## columbite-type manganese(II) tantalate
r²SCAN+U results
gap slope with pressure: -42.9 meV/GPa
calculated gap slope with log volume: 6.52 eV
calculated least direct gap slope with log volume: 6.69 eV
log moment slope with log volume: 0.12
hydrostatic bulk modulus: 152 GPa

## monoclinic WMo3S6Te2 (space group Pm)
hybrid DFT (HSE06) results
calculated widest gap near the Fermi level: 1.265 eV
calculated gap between filled and empty levels: 1.265 eV

## tetragonal RhAsO4 (space group I41md)
DFT (r2SCAN) results
hole mass (in the ab plane): 2.5 m_e
hole mass (along c): 3.0 m_e

## orthorhombic Ta2NbCo6Cu3 (space group Immm)
hybrid DFT (HSE06) results
energy of formation: 0.21 eV per atom

## monoclinic AgV4S8 (space group Pm)
r²SCAN+rVV10 results
volume: 17.8 Å³ per atom

## LiCa3Bi2H (space group Pnma)
r²SCAN+rVV10 results
calculated least direct gap with spin-orbit coupling: 1.37 eV

## monoclinic DyMoO4F (space group P21/c)
r²SCAN shifted to the HSE06 gap results
remark: 4f levels left out
onset of direct absorption at 1 per μm: 5.39 eV
calculated onset above band gap: 0.12 eV
onset of direct absorption at 10 per μm: 5.45 eV
direct absorption at 589 nm: 0.00 per μm
efficiency of an ideal solar cell 0.5 μm thick by direct absorption: 0.0 %

## monoclinic TlNpVO6 (space group C2)
DFT (r2SCAN) results
site moments (Np): 0.81 μB

## ZnWN2 (space group P63/mmc), interstitial H
hybrid DFT (HSE06) results
transition level above valence band (+1/0): 0.96 eV
transition level below conduction band (+1/0): 0.00 eV

## ZnZrO3 (space group R-3c)
DFT (r2SCAN) results
nearest neighbours (Zn–O): 1.91 Å
nearest neighbours (Zr–O): 2.11 Å

## monoclinic AgAsS2 (space group Cc)
r²SCAN shifted to the HSE06 gap results
calculated onset above band gap: 0.19 eV
onset of direct absorption at 10 per μm: 2.58 eV
direct absorption at 589 nm: 0.00 per μm
efficiency of an ideal solar cell 0.5 μm thick by direct absorption: 16.4 %

## trigonal HgCdTe2 (space group P3m1), Hg monovacancy, in the growth regime where the defect forms most readily
r²SCAN+rVV10 with HSE06 band edges results
remark: further charges may be stable
formation energy with Fermi level in mid gap: 1.19 eV

## cubic TiPtGe(100)/tetragonal InGaP2(100) [zincblende (110)]
r²SCAN+rVV10 results
work of separation: 1.76 J/m²
shortest distance across: 2.41 Å
interface dipole: -0.517 eV

## γ-lithium metaborate, Be on the B site, in the growth regime where the defect forms most readily
r²SCAN with HSE06 band edges results
formation energy with Fermi level at valence band top (charge +1): 1.19 eV
formation energy with Fermi level at valence band top (charge 0): 1.59 eV
formation energy with Fermi level at valence band top (charge -1): 3.56 eV

## monoclinic Sc5MgAs6 (space group C2/m)
DFT (r2SCAN) results
field gradient Vzz (Mg): 0.05 ×10²¹ V/m²
field gradient's asymmetry (Mg): 0.05
quadrupole coupling size (Mg): 0.246 MHz
highest NQR line (Mg): 0.074 MHz

## B2 potassium hydride, under biaxial strain of +2.4% in the (001) plane, other dimensions fixed
DFT-PBEsol results
lowest optical phonon at the zone centre (negative if imaginary): 370.3 cm⁻¹
mean electronic relative permittivity: 3.198
long-wavelength refractive index (mean over directions): 1.788
birefringence (extraordinary less ordinary index): -0.010
measured: unstrained KH (cubic, Fm-3m): refractive index 1.453 (at 589 nm)

## trigonal Sc3HfC2S2 (space group P3m1)
DFT (r2SCAN) results
bulk modulus: 145 GPa

## 4H-carborundum (space group P63mc), O-O pair (O(i)–O(i))
hybrid DFT (HSE06) results
transition level above valence band (0/-2): 2.37 eV
transition level below conduction band (0/-2): 0.77 eV

## rhombohedral AuInO2 (space group R-3m)
r²SCAN + spin-orbit coupling results
r2SCAN gap with the coupling: 0.20 eV

## tetragonal Cu4Ag (space group P4/nmm)
DFT (r2SCAN) results
mean Bader basin volume (Cu): 11.8 Å³
mean Bader basin volume (Ag): 16.2 Å³

## monoclinic Hf5NbC5 (space group C2/m)
DFT (r2SCAN) results
mean Bader basin volume (Hf): 13.3 Å³
mean Bader basin volume (Nb): 11.5 Å³
mean Bader basin volume (C): 13.6 Å³

## monoclinic Ag8In2Sn(110) (space group C2/m), thickness t = 8.1 Å
r²SCAN+D3(BJ) results
density of states within about 0.2 eV of the Fermi level: 0.317 states/eV per atom

## orthorhombic Y2Al3 (space group Fdd2)
DFT (r2SCAN) results
net moment: 0.04 μB per atom

## orthorhombic Cu3TaTe2Se2 (space group Cmm2)
DFT (r2SCAN) results
net moment: 0.00 μB per atom

## tetragonal Mg2MoPt9 (space group P4/mmm)
DFT (r2SCAN) results
plasma frequency: 3.76 eV
rms Fermi velocity: 3.36 ×10⁵ m/s
resistivity times mean free path: 13.1 ×10⁻¹⁶ Ω m²
lowest plasma frequency: 2.55 eV
highest plasma frequency: 4.24 eV
resistivity times mean free path along best axis: 10.5 ×10⁻¹⁶ Ω m²

## NiV2Te4 (space group C2/m)
DFT (r2SCAN) results
lowest optical phonon at the zone centre (negative if imaginary): 66.76 cm⁻¹

## K2BaBe2H8 (space group R-3m)
DFT (r2SCAN) results
mean electron mass: 0.64 electron masses

## tetragonal Zr2VSi2 (space group P4/mbm)
DFT (r2SCAN) results
field gradient Vzz (Zr): 2.43 ×10²¹ V/m²
field gradient's asymmetry (Zr): 0.04
quadrupole coupling size (Zr): 10.3 MHz
highest NQR line (Zr): 3.10 MHz
field gradient Vzz (V): 1.11 ×10²¹ V/m²
field gradient's asymmetry (V): 0.61

## orthorhombic SrLuCuSeS2 (space group Cmcm)
hybrid DFT (HSE06) results
calculated least direct gap: 2.28 eV
calculated band gap with spin-orbit coupling: 2.11 eV

## cubic V3Sn(111)/cubic beryllium sulfide (111)A, coincidence cell 4
r²SCAN+rVV10 results
remark: this method failed a lab check: work of separation
work of separation: 2.59 J/m²

## hexagonal chromium aluminum carbide (0001)/sillenite bismuth silicon oxide (100)
r²SCAN+rVV10 results
shortest distance across: 1.91 Å
interface dipole: 0.49 eV

## triclinic PdSe6I2 (space group P-1)
r²SCAN+rVV10 results
volume: 28.6 Å³ per atom